{"compound": "hexagonal CdS (112̄0)/tetragonal CuAlS₂ (110) heterojunction", "method": "r2SCAN+rVV10 with HSE06 band edges", "VBO (film relative to the substrate) [eV]": -0.83, "CBO (film relative to the substrate) [eV]": -1.78}
{"compound": "Ni₂Ge₃", "space_group": "Pnma, #62", "method": "r2SCAN meta-GGA", "ε2^inter(3 eV)": 23, "ε2^inter(5 eV)": 11}
{"compound": "C10H6S2", "space_group": "P-1", "system": "at 1.5 GPa", "method": "GW (G₀W₀@r2SCAN)", "theoretical band-gap energy [eV]": 4.15}
{"compound": "DyFe6Ge6", "space_group": "Cmcm", "method": "r2SCAN meta-GGA", "average volume per atom [A^3/atom]": 14.2}
{"compound": "Ba2CaPdO6", "space_group": "Fm-3m", "method": "r2SCAN meta-GGA", "density [g/cm3]": 5.87}
{"compound": "Zn₂TiO₄", "space_group": "Pnma, #62", "expt.": "Zn2TiO4 (cubic inverse spinel, Fd-3m): optical gap 3.44 eV (direct Tauc plot, phase assigned within multiphase powder, diffuse reflectance Tauc plot)", "method": "HSE06 hybrid DFT", "theoretical band-gap energy [eV]": 4.85}
{"compound": "P4/mmm MnIr(101) on R-3m MgCN2(01-12)", "method": "r2SCAN+rVV10 with HSE06 band edges", "remark": "this method failed a lab check: a barrier's change between two metals on one substrate", "electron injection barrier [eV]": 2.51, "hole injection barrier [eV]": 2.52}
{"compound": "Pa₃UN₇", "space_group": "Cmcm, #63", "method": "r2SCAN meta-GGA", "closest U–N contact distance [Å]": 2.15, "closest Pa–N contact distance [Å]": 2.25}
{"compound": "PbMn(SO₄)₂", "space_group": "P4₃2₁2, #96", "method": "r2SCAN+U", "size of the spin moment per manganese atom with spin-orbit interaction included [μ_B]": 4.30}
{"compound": "SrPd3Al5", "space_group": "Cmcm", "method": "r2SCAN meta-GGA", "closest Pd–Al contact distance [Å]": 2.47, "closest Sr–Pd contact distance [Å]": 3.44}
{"compound": "wurtzite AlN", "system": "Ge-vacancy pair (GeAl–VN)", "method": "HSE06 hybrid DFT", "remark": "shallow levels aren't counted", "most positive stable net charge [e]": 3}
{"compound": "Rb₂GeB₄O₉", "space_group": "P2₁, #4", "method": "r2SCAN meta-GGA", "elastic stiffness constant C44 [GPa]": 29.8, "elastic stiffness constant C55 [GPa]": 24.7, "elastic stiffness constant C66 [GPa]": 31.5, "elastic stiffness constant C15 [GPa]": 9.1, "elastic stiffness constant C25 [GPa]": -0.7, "elastic stiffness constant C35 [GPa]": -8.8}
{"compound": "Zr₉C₄O₂", "space_group": "P3̄c1, #165", "method": "r2SCAN meta-GGA", "remark": "the magnetic order is undecided", "maximum local magnetic moment [μ_B]": 0.06, "saturation magnetization [T]": 0.05, "abs(P(EF)) [%]": 24}
{"compound": "Y₂Mn₂O₇", "space_group": "Fd3̄m, #227", "method": "r2SCAN+U", "modulus of rigidity [GPa]": 121, "E-modulus [GPa]": 303}
{"compound": "AgMgScF₆", "space_group": "P3̄1c, #163", "method": "r2SCAN meta-GGA", "closest Mg–F contact distance [Å]": 1.99, "closest Sc–F contact distance [Å]": 2.02, "closest Ag–F contact distance [Å]": 2.48}
{"compound": "RbCuHfTe₂S", "space_group": "Cmcm, #63", "method": "r2SCAN+rVV10", "average volume per atom [A^3/atom]": 26.7}